[PBEsol] PbGeSeO6 (space group P312), +0.75% uniaxial strain along [0001]: cell volume per atom = 12.9 Å3/atom
[r2SCAN] TlAl3S5 (space group C2/m, No. 12): formation energy per atom = -1.14 eV/atom